DFT results

## Th6RuTe2 in P-62m
r²SCAN+rVV10 results
E_above_hull: 12 meV atom⁻¹
cohesive energy (E$_{coh}$): 6.25 eV atom⁻¹
D(E$_F$): 1.02 per eV per atom
γ$_{bare}$: 21.69 mJ/(mol K²)
theoretical density: 11.33 g/cm3
energy of formation including the spin-orbit interaction: -0.716 eV atom⁻¹

## Sr2RuN2 in I4/mmm
PBEsol+DMFT results
Sommerfeld coefficient γ: 2.000 mJ/(mol K²)

## Pd, -1.6% biaxial strain parallel to (110)
PBEsol+DMFT results
Sommerfeld coefficient γ: 6.357 mJ/(mol K²)
lab value: unstrained Pd (Fm-3m): Sommerfeld coefficient = 9.45 mJ/(mol K²)

## La2AgZn3 in Fmmm
r2SCAN meta-GGA results
E_above_hull: 20 meV atom⁻¹
cohesive energy (E$_{coh}$): 2.88 eV atom⁻¹
D(E$_F$): 0.76 per eV per atom
γ$_{bare}$: 10.80 mJ/(mol K²)
theoretical density: 6.96 g/cm3

## palladium gold germanide (Pd$_{12}$Au$_3$Ge) in P4/mmm, no. 123
r2SCAN meta-GGA results
E_above_hull: 27 meV atom⁻¹
cohesive energy (E$_{coh}$): 4.09 eV atom⁻¹
D(E$_F$): 0.96 per eV per atom
γ$_{bare}$: 36.3 mJ/(mol K²)
theoretical density: 13.13 g/cm3
energy of formation including the spin-orbit interaction: -0.137 eV atom⁻¹

## strontium palladium aluminum germanide (SrPdAlGe$_2$) in I$\bar{4}$m2, no. 119
r2SCAN meta-GGA results
E_above_hull: 89 meV atom⁻¹
cohesive energy (E$_{coh}$): 4.07 eV atom⁻¹
D(E$_F$): 0.23 per eV per atom
γ$_{bare}$: 2.70 mJ/(mol K²)
theoretical density: 6.12 g/cm3

## Sm-Mn-Sn compound SmMn$_6$Sn$_6$ in P6/mmm, no. 191
r2SCAN meta-GGA results
E_above_hull: 7 meV atom⁻¹
D(E$_F$): 0.55 per eV per atom
γ$_{bare}$: 16.9 mJ/(mol K²)
theoretical density: 7.63 g/cm3
total magnetization excluding 4f moments: 21.20 μB per formula unit
energy of formation including the spin-orbit interaction: -0.195 eV atom⁻¹

## Pt-Cu-Zn compound Pt$_3$CuZn$_4$ in I4/mmm, no. 139
r2SCAN meta-GGA results
E_above_hull: 6 meV atom⁻¹
cohesive energy (E$_{coh}$): 3.86 eV atom⁻¹
D(E$_F$): 0.23 per eV per atom
γ$_{bare}$: 4.40 mJ/(mol K²)
theoretical density: 13.68 g/cm3
energy of formation including the spin-orbit interaction: -0.486 eV atom⁻¹